Crystal; Symmetry; Theory; Remark; Result; experiment
Ca2Mn3O8; C2/m; Boltzmann equation in r²SCAN+U; without scattering by spins; "κ_lat anisotropy ratio (max/min) at 300 K from BTE calculations using r2SCAN with a Hubbard U correction 1.70; r2SCAN+U BTE phonon thermal conductivity κ_ph in the direction of poorest heat conduction at 300 K 12.48 W/mK; average lattice thermal conductivity at 300 K from the Boltzmann transport equation with r2SCAN+U 17.46 W/mK; mean phonon thermal conductivity κ_ph at 300 K and 20 nm grain size calculated using r2SCAN with a Hubbard U correction 5.6 W/mK"; -
cubic spinel CoFe₂O₄; -; Boltzmann equation in r²SCAN+U; without scattering by spins; "κ_lat anisotropy ratio (max/min) at 300 K from BTE calculations using r2SCAN with a Hubbard U correction 1.00; r2SCAN+U BTE phonon thermal conductivity κ_ph in the direction of poorest heat conduction at 300 K 22.41 W/mK; average lattice thermal conductivity at 300 K (r2SCAN+U) 22.4 W/mK"; thermal conductivity 6.28 W/(m K) (inverse spinel, 298 K, approximate value)
Ca₂AgNi₂V₂O₈(AsO₄); No. 73; Boltzmann equation in r²SCAN+U; without scattering by spins; "κ_lat anisotropy ratio (max/min) at 300 K from BTE calculations using r2SCAN with a Hubbard U correction 1.13; r2SCAN+U BTE phonon thermal conductivity κ_ph in the direction of poorest heat conduction at 300 K 2.28 W/mK; average lattice thermal conductivity at 300 K from the Boltzmann transport equation with r2SCAN+U 2.46 W/mK"; -